DFT results

formula	space group	method	result
CaSr$_{3}$I$_{2}$Br$_{6}$	C2/m, No. 12	r²SCAN+rVV10	unit cell volume 923.0 Å³; number of formula units Z 2
wurtzite aluminum antimonide	-	PBE	unit cell volume 120.6 Å³; number of atoms in the cell 4
ordered Cs₀.₅Rb₀.₅K₀.₂₅Na₀.₇₅S	Fmm2, #42	MACE-MPA-0+D3(BJ) (machine-learned potential)	unit cell volume (48 atoms) 1425 Å³; volume per atom 29.69 Å³
barium carbide	C2/m, No. 12	PET-OMat-S+D3(BJ) (machine-learned potential)	unit cell volume 277.9 Å³; number of atoms in the cell 12
NbTiSb	P4/nmm, No. 129	r2SCAN	unit cell volume (Z = 2) 111.9 Å³
Sn$_{4}$Ni$_{3}$	C2/m, No. 12	r2SCAN	unit cell volume 248.5 Å³; number of formula units Z 2
NbSSe	P-6m2	PBE+D3(BJ)	unit cell volume (Z = 2) 119.5 Å³
CaPbZr2O6	P4/mmm	SevenNet-0+D3(BJ) (machine-learned potential)	unit cell volume (Z = 1) 144.2 Å³
Mg2AsH	P4/mmm	PBEsol	unit cell volume 64.35 Å³; number of formula units Z 1
rock-salt tin selenide	Fm$\bar{3}$m, No. 225	PBEsol	unit cell volume (8 atoms) 210.4 Å³
SnCdSeTe	P4mm	LDA	unit cell volume (Z = 1) 105.4 Å³
Cu$_{4}$Sc$_{2}$Y$_{2}$O$_{4}$Te$_{3}$Se	I4mm, No. 107	PBEsol	unit cell volume 536.3 Å³; number of atoms in the cell 32
AlIn$_{7}$	Fm$\bar{3}$m, No. 225	PBEsol	unit cell volume 783.2 Å³; number of formula units Z 4; volume per atom 24.47 Å³
CoHfB$_{2}$O$_{6}$	R$\bar{3}$, No. 148	r²SCAN+U	unit cell volume (hexagonal axes) 295.8 Å³; number of formula units Z 3
fluorite TiO2	Fm-3m	vdW-DF-cx	unit cell volume (Z = 4) 110.6 Å³
SnSi$_{4}$Ge$_{5}$	Cm, No. 8	GFN1-xTB (tight binding)	unit cell volume (20 atoms) 478.0 Å³; volume per atom 23.90 Å³
InSnS$_{2}$Br	P2$_{1}$/m, No. 11	rev-vdW-DF2	unit cell volume 279.7 Å³; number of atoms in the cell 10
AlIrRuHf	F$\bar{4}$3m, No. 216	PBEsol	unit cell volume 240.3 Å³; number of atoms in the cell 16
SiGe	Pmma, No. 51	GFN1-xTB (tight binding)	unit cell volume 184.3 Å³; number of formula units Z 4
Mn$_{8}$CrW$_{3}$	P3m1, No. 156	r2SCAN	unit cell volume (Z = 1) 142.4 Å³
Ge$_{3}$Si	P$\bar{4}$m2, No. 115	optPBE-vdW	unit cell volume 92.21 Å³; number of formula units Z 1
Y2CuAgSe4	Pm	MACE-MPA-0 (machine-learned potential)	unit cell volume (Z = 1) 201.6 Å³
magnesium tin nitride	P3m1, No. 156	r2SCAN	unit cell volume 56.14 Å³; number of atoms in the cell 4
ScDy$_{2}$Cs$_{3}$Te$_{6}$	C2/m, No. 12	r²SCAN+rVV10	unit cell volume (24 atoms) 902.2 Å³